Simulation summary

La6W7O30 (space group #148) | a learned potential, on slabs that it relaxed and DFT didn't | Wulff-averaged surface energy from slabs optimized by a machine learning interatomic potential without DFT relaxation: 0.78 J/m^2 | fractional contribution of the dominant facet family to the Wulff surface area, using MLFF-relaxed rather than DFT-relaxed slabs: 66 % | flatness of the Wulff polyhedron based on surface slabs relaxed only with a machine-learned force field: 1 | elongation of the equilibrium crystal shape from slabs relaxed with a machine-learned potential rather than DFT: 1.7 | sphericity of the equilibrium crystal shape from slabs relaxed with a machine-learning potential rather than DFT: 0.88
TcCo2Ga8 (space group Cmmm) | a learned potential, on slabs that it relaxed and DFT didn't | Wulff-averaged surface energy from slabs optimized by a machine learning interatomic potential without DFT relaxation: 1.49 J/m^2 | fractional contribution of the dominant facet family to the Wulff surface area, using MLFF-relaxed rather than DFT-relaxed slabs: 17 % | flatness of the Wulff polyhedron based on surface slabs relaxed only with a machine-learned force field: 1.028 | elongation of the equilibrium crystal shape from slabs relaxed with a machine-learned potential rather than DFT: 1.06 | sphericity of the equilibrium crystal shape from slabs relaxed with a machine-learning potential rather than DFT: 0.97